Computed values

MnPd4Au3 (I4/mmm) by PBEsol -> resistivity at 300 K (a) 4.0 μΩ cm, resistivity at 300 K (c) 4.2 μΩ cm
GdCoGe3 (Fmm2) by HISS -> density of states within about 0.4 eV of the Fermi level 0.221 states/eV per atom, spin polarisation near the Fermi level -0.82 %, largest spin moment on one atom 7.101 μB
Cs2TlCrI6 (Fm-3m) by r2SCAN+U+rVV10 -> distance to the next valence band of its spin 0.00 eV
Ba2CuF6 (Cmce) by r2SCAN -> hole mass (along c) 5.2 m_e, hole mass (along b) 5.5 m_e
α-LiSiON by r2SCAN -> strongest Raman line 404 cm-1, strongest Raman line percent of area 24, strongest Raman line efficiency 25 ×10⁻⁹ per cm per sr, total Raman efficiency 100 ×10⁻⁹ per cm per sr, mean electronic permittivity 3.18
La2Pt2In (Cmmm) by r2SCAN -> unscreened plasma energy of free electrons 3.64 eV, least unscreened plasma energy over polarisations 3.13 eV, lowest plasmon 12.19 eV, plasmonic quality −ε1/ε2 at 633 nm 0.09, sunlight absorbed by an opaque piece 46 %, daylight through a 10 nm film 34 %
KLi2VS4 (Ama2) by r2SCAN+rVV10 -> volume 24 Å³/atom
ordered Hg0.5Cd0.5S (P21/m) by r2SCAN+rVV10 -> layer thickness between outermost nuclei 6.54 Å, layer spacing in the crystal 7.76 Å, shortest contact between layers 3.18 Å
TiMoIrO9 (P4mm) by optB88-vdW+U -> net magnetic moment 0.1 μB/atom
HoIr (Pm-3m) by r2SCAN0 (remark: 4f moments left out) -> spin moment of Ir 0.47 μB
PtPd5Ag4 (P4/mmm), (1 1 0) surface, thickness t = 7.9 Å by r2SCAN -> density of states within about 0.2 eV of the Fermi level 0.718 states/eV per atom
V3ZnN (Cmcm) by r2SCAN (remark: metallic, and in good metals electrons carry most of the heat) -> bulk over shear modulus 1.78, longitudinal sound speed 6.69 km/s, transverse sound speed 3.79 km/s, mean sound speed 4.21 km/s, Debye temperature 552 K, minimum lattice thermal conductivity 1.5 W/(m K)
Li2VO2(PO4) (Pna21), electrons by r2SCAN+SOC (remark: The electrons are so heavy that they may hop rather than move in bands, which the calculation assumes) -> highest power factor over relaxation time (300 K) 5.8 ×10¹⁰ W/(m K² s), highest power factor over relaxation time (600 K) 5.5 ×10¹⁰ W/(m K² s), highest power factor over relaxation time (900 K) 4.8 ×10¹⁰ W/(m K² s)
Y2ZnO4 (C2/m), magnesium atom occupying an yttrium lattice site, 4i site at (0.11, 0, 0.45), under the growth conditions most favorable for the defect by r2SCAN with HSE06 band edges -> formation energy with Fermi level at valence band top (charge +1) 0.90 eV, formation energy with Fermi level at valence band top (charge 0) 1.81 eV, formation energy with Fermi level at valence band top (charge -1) 3.00 eV
trigonal Se (P3121) by rev-vdW-DF2 (remark: doubtful: two programs disagree under rev-vdW-DF2) -> lattice thermal conductivity across the c axis at 300 K 1.624 W/(m K); vs observed: thermal conductivity = 1.31 W/(m K) (gray (trigonal), in the basal plane, 298 K)
CsTmZnSe3 (Cmcm) by r2SCAN+rVV10 -> hole mass (along a) 0.26 m_e, hole mass (along c) 1.8 m_e, hole mass (along b) 4.7 m_e
Bi5Cu2O12 (C2/m) by HSE06 -> calculated band gap 0.0 eV
WMo2 (Fmmm) by r2SCAN -> nearest neighbours (Mo–Mo) 2.73 Å, nearest neighbours (W–W) 2.74 Å
BiInTe3 (P21/m) by r2SCAN+rVV10 shifted to the HSE06 gap -> refractive index at 589 nm (at 29° from a) 3.89, refractive index at 589 nm (along b) 4.15, refractive index at 589 nm (at 29° from c) 4.20
monoclinic tungsten trioxide-type WO3 (001) with a Ni (111) overlayer by r2SCAN+rVV10 (remark: this method failed a lab check: a work of adhesion's change between two substrates) -> work of separation 0.96 J/m², work of adhesion (at most twice the metal's surface energy) 0.96 J/m², contact angle 128 degrees
MnGaMoO6 (P42nm) by r2SCAN+U -> electrons per atom (filled shells, Mo 4d) 3.4, band centre from the valence band top (filled shells, Mo 4d) -4.49 eV, electrons per atom (filled shells, O 2p) 4.9, band centre from the valence band top (filled shells, O 2p) -3.71 eV
Ti4MoGeSi2 (Imm2) by r2SCAN -> formation energy -0.4 eV/atom
Sr2SiTe2S2 (P21/m), (0 0 1) surface, Sr termination above Te and 2 S by r2SCAN+rVV10 -> surface energy 0.5 J/m2
Pd6Si (Cmcm), (1 0 1) surface by r2SCAN -> surface energy 1.6 J/m2
MnScCl6 (C2) by r2SCAN+U+rVV10 -> site moments (Mn) 3.77 μB
chalcopyrite MgSnAs2, antimony atom occupying a tin lattice site, at the allowed chemical potentials that minimize its formation energy by r2SCAN+rVV10 with HSE06 band edges -> formation energy with Fermi level at valence band top (charge +1) 0.01 eV, formation energy with Fermi level at valence band top (charge 0) 1.13 eV, formation energy with Fermi level at valence band top (charge -1) 2.65 eV
BaSiN2 (010)/YScO3 (100) stack by r2SCAN+rVV10 -> work of separation 0.697 J/m², shortest distance across 2.62 Å, interface dipole -1.68 eV
beta-Na2CuP2O7, (0 0 1) surface, half a plane of CuO2 termination above O by r2SCAN -> outer atoms move out from slab middle (Cu) -1.62 Å
Y2PdZn4Ga3 (P-4m2) by r2SCAN -> mean Bader basin volume (Y) 16.6 Å³, mean Bader basin volume (Pd) 21.4 Å³, mean Bader basin volume (Zn) 16.6 Å³, mean Bader basin volume (Ga) 19.5 Å³
AgInS2 (silver indium sulfide) (R-3m) by r2SCAN -> isochoric specific heat at 298 K 0.330 J/(g K)
CGe2Si5 (I-42m), sheared by +2.25% between the [110] and [001] axes by PBEsol -> lowest optical phonon at the zone centre (negative if imaginary) 136.0 cm⁻¹
CdZn3STe3 (R3m) by PBEsol (remark: doubtful) -> static dielectric constant 12